[HSE06] Cu2O (space group Pn-3m), Cl on O's site next to interstitial H (remark: the host may rearrange around Cl_O(-1); the host may rearrange around H_i(-1)): E_bind (> 0 is attractive) for Fermi level at the conduction band minimum = 0.72 eV
[HSE06] Al1 N1, complex of a germanium dopant on an aluminum site and a hafnium dopant on an aluminum site (GeAl–HfAl): E_bind (> 0 is attractive) for Fermi level at the valence band maximum = -0.56 eV, E_bind (> 0 is attractive) for Fermi level in the middle of the gap = -0.56 eV, E_bind (> 0 is attractive) for Fermi level at the conduction band minimum = 1.46 eV, E_bind (> 0 is attractive) for neutral defects = 1.79 eV
[HSE06] low quartz (SiO2), complex of a magnesium dopant on a silicon site and the lithium interstitial (Mg_Si–Li_i) (remark: the host may rearrange around Mg_Si–Li_i(+2); the host may rearrange around Mg_Si(+1); a lower state of Mg_Si(+1) may be missing): E_bind (> 0 is attractive) for (Mg_Si-Li_i)^{+2} formed from Mg_Si^{+1} + Li_i^{+1} = 0.03 eV
[HSE06] BN (space group F-43m), vacancy of B next to a vacancy of N (remark: v_B(-3) may not be converged; v_N can rearrange into a lower defect): E_bind (> 0 is attractive) for (Vac_B-Vac_N)^{-2} formed from Vac_B^{-3} + Vac_N^{+1} = 4.07 eV
[HSE06] Ga1 N1, complex of an iron dopant on a gallium site and the fluorine interstitial (Fe_Ga–F_i) (remark: Fe_Ga–F_i(+1) can rearrange into a lower defect; Fe_Ga–F_i can rearrange into a lower defect; F_i can rearrange into a lower defect): E_bind (> 0 is attractive) for Fermi level at the valence band maximum = -0.14 eV
[HSE06] alpha-quartz GeO2, complex of a silicon dopant on a germanium site and the hydrogen interstitial (Si_Ge–H_i) (remark: the host may rearrange around Si_Ge–H_i(-1); the host may rearrange around H_i(-1)): E_bind (> 0 is attractive) for Fermi level at the conduction band minimum = 0.00 eV
[HSE06] diamond cubic Si (space group Fd-3m), Pt on Si's site next to Te on Si's site: E_bind (> 0 is attractive) for Fermi level at the valence band maximum = 0.39 eV, E_bind (> 0 is attractive) for Fermi level in the middle of the gap = 1.14 eV, E_bind (> 0 is attractive) for Fermi level at the conduction band minimum = 1.37 eV, E_bind (> 0 is attractive) for neutral defects = 1.67 eV
[r2SCAN] HfZrO4 (space group Pc), vacancy of Zr next to interstitial H, an ordered alloy (remark: v_Zr can rearrange into a lower defect): E_bind (> 0 is attractive) for (Vac_Zr-H_i)^{-1} formed from Vac_Zr^{-2} + H_i^{+1} = 1.73 eV, E_bind (> 0 is attractive) for (Vac_Zr-H_i)^{-3} formed from Vac_Zr^{-4} + H_i^{+1} = 2.27 eV
[HSE06] As1 Ga1, complex of a copper dopant on a gallium site and the hydrogen interstitial (Cu_Ga–H_i): E_bind (> 0 is attractive) for (Cu_Ga-H_i)^{0} formed from Cu_Ga^{-1} + H_i^{+1} = 1.04 eV, E_bind (> 0 is attractive) for (Cu_Ga-H_i)^{-1} formed from Cu_Ga^{-2} + H_i^{+1} = 1.38 eV
[r2SCAN] CuAu-I ordered In0.5Ga0.5As, complex of a sulfur dopant on an arsenic site and a gallium vacancy defect (SAs–VGa), ordered mixed crystal (remark: v_Ga can rearrange into a lower defect): E_bind (> 0 is attractive) for (S_As-Vac_Ga)^{-1} formed from S_As^{+1} + Vac_Ga^{-2} = 1.12 eV, E_bind (> 0 is attractive) for (S_As-Vac_Ga)^{-2} formed from S_As^{+1} + Vac_Ga^{-3} = 1.30 eV
[HSE06] β-Ga2O3 (space group C2/m), Ti on Ga's site next to a vacancy of Ga (remark: v_Ga can rearrange into a lower defect): E_bind (> 0 is attractive) for (Ti_Ga-Vac_Ga)^{+1} formed from Ti_Ga^{+1} + Vac_Ga^{0} = 0.11 eV, E_bind (> 0 is attractive) for (Ti_Ga-Vac_Ga)^{0} formed from Ti_Ga^{+1} + Vac_Ga^{-1} = 0.85 eV, E_bind (> 0 is attractive) for (Ti_Ga-Vac_Ga)^{-2} formed from Ti_Ga^{+1} + Vac_Ga^{-3} = 1.66 eV
[PBE0] rhombohedral LaAlO3, aluminum–oxygen divacancy (VAl–VO) (remark: the host may rearrange around v_Al–v_O(+1); the host may rearrange around v_Al(-1); a level of v_Al–v_O may be missing): E_bind (> 0 is attractive) for (Vac_Al-Vac_O)^{+1} formed from Vac_Al^{-1} + Vac_O^{+2} = 1.86 eV
[HSE06] ferroelectric orthorhombic HfO2, complex of a strontium dopant on a hafnium site and an yttrium dopant on a hafnium site (SrHf–YHf) (remark: the host may rearrange around Sr_Hf–Y_Hf(+1); the host may rearrange around Sr_Hf(+1)): E_bind (> 0 is attractive) for (Sr_Hf-Y_Hf)^{+1} formed from Sr_Hf^{+1} + Y_Hf^{0} = 0.43 eV
[HSE06] diamond-cubic Ge (space group Fd-3m), B on Ge's site next to Si on Ge's site: E_bind (> 0 is attractive) for (B_Ge-Si_Ge)^{-1} formed from B_Ge^{-1} + Si_Ge^{0} = 0.02 eV
[HSE06] tetragonal O4 Si1 Zr1 (space group I4_1/amd, no. 141), complex of a nitrogen dopant on an oxygen site and an yttrium dopant on a zirconium site (NO–YZr): E_bind (> 0 is attractive) for Fermi level in the middle of the gap = -0.67 eV, E_bind (> 0 is attractive) for Fermi level at the host's own trapped electron's level = -0.67 eV, E_bind (> 0 is attractive) for neutral defects = 1.52 eV
[HSE06] hexagonal La2O3 (space group P-3m1, no. 164), complex of a nitrogen dopant on an oxygen site and an yttrium dopant on a lanthanum site (NO–YLa) (remark: the host may rearrange around N_O–Y_La(+5); N_O–Y_La(+5) may not be converged; the host may rearrange around N_O(+7); N_O(+7) may not be converged): E_bind (> 0 is attractive) for Fermi level at the host's own trapped hole's level = -0.12 eV
[HSE06] In1 P1, complex of antisite phosphorus on the indium sublattice and an indium vacancy defect (PIn–VIn) (remark: P_In–v_In can rearrange into a lower defect; v_In(0) can rearrange into a lower defect; the host may rearrange around v_In(0); v_In can rearrange into a lower defect): E_bind (> 0 is attractive) for neutral defects = 2.28 eV
[HSE06] theta-Al2O3, complex of a gallium dopant on an aluminum site and an aluminum vacancy defect (GaAl–VAl) (remark: Ga_Al–v_Al(-3) may not be converged; v_Al(-3) may not be converged): E_bind (> 0 is attractive) for Fermi level in the middle of the gap = 0.13 eV, E_bind (> 0 is attractive) for Fermi level at the conduction band minimum = 0.13 eV
[r2SCAN] baddeleyite (ZrO2), complex of a silicon dopant on a zirconium site and a tantalum dopant on a zirconium site (SiZr–TaZr) (remark: some electrons of Si_Zr–Ta_Zr(-2) may be the host's own; some electrons of Si_Zr(-2) may be the host's own): E_bind (> 0 is attractive) for (Si_Zr-Ta_Zr)^{-2} formed from Si_Zr^{-2} + Ta_Zr^{0} = 0.15 eV
[HSE06] bixbyite In2O3, complex of a germanium dopant on an indium site and a magnesium dopant on an indium site (GeIn–MgIn): E_bind (> 0 is attractive) for Fermi level in the middle of the gap = 0.40 eV, E_bind (> 0 is attractive) for Fermi level at the conduction band minimum = 0.40 eV, E_bind (> 0 is attractive) for neutral defects = 2.24 eV
[r2SCAN] monoclinic Ga1 In1 O4 Zn1 (space group P2/m, no. 10), complex of an aluminum dopant on a zinc site and a hafnium dopant on an indium site (AlZn–HfIn), ordered mixed crystal: E_bind (> 0 is attractive) for (Al_Zn-Hf_In)^{+2} formed from Al_Zn^{+1} + Hf_In^{+1} = -0.19 eV
[HSE06] beta-Si3N4, nitrogen–silicon divacancy (VN–VSi) (remark: v_Si(-4) may not be converged; v_Si can rearrange into a lower defect): E_bind (> 0 is attractive) for Fermi level at the conduction band minimum = -1.01 eV
[HSE06] zinc-blende AlAs (space group F-43m), Be on Al's site next to O on As's site: E_bind (> 0 is attractive) for Fermi level at the valence band maximum = 1.05 eV, E_bind (> 0 is attractive) for Fermi level in the middle of the gap = 1.05 eV, E_bind (> 0 is attractive) for Fermi level at the conduction band minimum = -0.27 eV, E_bind (> 0 is attractive) for neutral defects = 2.47 eV
[HSE06] tungstenite (WS2) (space group P6_3/mmc, no. 194), complex of a carbon dopant on a sulfur site and a niobium dopant on a tungsten site (CS–NbW): E_bind (> 0 is attractive) for (C_S-Nb_W)^{-1} formed from C_S^{0} + Nb_W^{-1} = -0.23 eV, E_bind (> 0 is attractive) for (C_S-Nb_W)^{-2} formed from C_S^{-1} + Nb_W^{-1} = -0.82 eV
[HSE06] HfSiO4 (space group I41/amd), Al on Si's site next to Y on Hf's site: E_bind (> 0 is attractive) for Fermi level in the middle of the gap = -0.46 eV, E_bind (> 0 is attractive) for Fermi level at the conduction band minimum = -0.46 eV, E_bind (> 0 is attractive) for neutral defects = 0.25 eV
[r2SCAN] 4H-SiC, complex of a sulfur dopant on a carbon site and a carbon interstitial (S_C–C_i): E_bind (> 0 is attractive) for (S_C-C_i)^{+1} formed from S_C^{+2} + C_i^{-1} = 1.07 eV
[r2SCAN] orthorhombic N2 O1 Si2 (space group Cmc2_1, no. 36), oxygen divacancy (VO–VO): E_bind (> 0 is attractive) for (Vac_O-Vac_O)^{+2} formed from Vac_O^{0} + Vac_O^{+2} = 0.05 eV, E_bind (> 0 is attractive) for (Vac_O-Vac_O)^{0} formed from Vac_O^{0} + Vac_O^{0} = 0.12 eV, E_bind (> 0 is attractive) for (Vac_O-Vac_O)^{-1} formed from Vac_O^{-1} + Vac_O^{0} = 0.66 eV, E_bind (> 0 is attractive) for (Vac_O-Vac_O)^{-2} formed from Vac_O^{-1} + Vac_O^{-1} = 0.45 eV